Computed values

vacancy-ordered double perovskite cesium hexachlorotungstate(IV) by MACE-MPA-0 (machine-learned potential) → conventional cell volume 1217 Å³, number of atoms in the cell 36
EuFe$_4$Sb$_{12}$ in No. 204 by r²SCAN → cell volume V (34 atoms) 778.6 Å³, volume per atom 22.90 Å³
MgCdSi2P4 in I-4 by r²SCAN → volume of the conventional unit cell 336.6 Å³, number of formula units Z 2
NiZnAs in No. 216 by r2SCAN+rVV10 → unit-cell volume (Z = 4) 174.8 Å³
Ga$_2$MoO$_6$ in No. 136 by HSE06 → cell volume (18 atoms) 184.9 Å³, volume per atom 10.27 Å³
Zr$_4$SnC$_2$Bi in No. 187 by r²SCAN → unit cell volume 147.8 Å³, number of formula units Z 1
Li2TaSbO6 in R-3 by GGA-PBEsol → unit cell volume (hexagonal axes, Z = 3) 315.9 Å³
CaMg$_6$Cu$_6$ in No. 71 by r²SCAN → volume of the unit cell 433.9 Å³, number of formula units Z 2
marcasite-type RuSb2 in Pnnm by GGA-PBEsol → unit cell volume 126.0 Å³, number of formula units Z 2
LiAl$_3$B$_8$ in No. 191 by r²SCAN → cell volume V (Z = 1) 102.7 Å³
Ho2CuO4 in I4/mmm by r²SCAN → unit cell volume (14 atoms) 168.3 Å³, volume per atom 12.02 Å³
Zn$_{15}$Ti$_{16}$OsO$_{48}$ in No. 146 by r2SCANh → unit cell volume (hexagonal axes, 240 atoms) 2455 Å³, volume per atom 10.23 Å³
La$_2$RhIn in No. 225 by r2SCAN+rVV10 → cell volume V 425.3 Å³, number of atoms in the cell 16, volume per atom 26.58 Å³
Cr$_3$FeB$_2$ in No. 42 by r²SCAN → unit cell volume 220.3 Å³, number of formula units Z 4
Pd$_2$GeSi in No. 11 by PET-OMat-S (machine-learned potential) → volume of the unit cell (8 atoms) 127.1 Å³
HfGeBr$_6$ in No. 148 by HSE06+D3 → cell volume V (hexagonal axes) 689.0 Å³, number of atoms in the cell 24
WTe3Se8 in R-3m by rev-vdW-DF2 → unit cell volume (hexagonal axes) 979.8 Å³, number of atoms in the cell 36
NiPt$_2$ in No. 139 by HSE06 → volume of the conventional unit cell 84.55 Å³, number of atoms in the cell 6
Ti3SnO8 in C2/m by SevenNet-l3i5 (machine-learned potential) → unit cell volume 268.6 Å³, number of atoms in the cell 24, volume per atom 11.19 Å³
MgCdZn2O4 in Cm by GGA-PBE → cell volume (16 atoms) 214.0 Å³, volume per atom 13.37 Å³
AgCuAl$_2$ in No. 139 by GGA-PBEsol → volume of the unit cell (Z = 2) 117.4 Å³
NOCl in Pnma by HSE06+D3(BJ) → unit-cell volume (Z = 4) 226.8 Å³
KTlRuF$_6$ in No. 216 by SevenNet-l3i5 (machine-learned potential) → cell volume 648.2 Å³, number of atoms in the cell 36
Al$_4$PAs$_2$Sb in No. 160 by MACE-MPA-0 (machine-learned potential) → unit-cell volume (hexagonal axes) 574.7 Å³, number of formula units Z 3